DFT (r2SCAN) gives Zr$_{2}$BS MAX phase a volume of the unit cell (Z = 2) of 132.3 Å³.
r2SCAN+U gives monoclinic FeCr(PO$_{4}$)$_{2}$ in P2$_{1}$/m, No. 11 a volume of the unit cell (Z = 2) of 265.2 Å³.
PET-OMat-S (machine-learned potential) gives Fe6CoPtNi4 in Amm2 a volume of the unit cell (24 atoms) of 281.7 Å³.
DFT (r2SCAN) gives orthorhombic MgZn$_{2}$SSe$_{2}$ in Imm2, No. 44 a volume of the unit cell of 272.4 Å³, a number of formula units Z of 2 and a volume per atom of 22.70 Å³.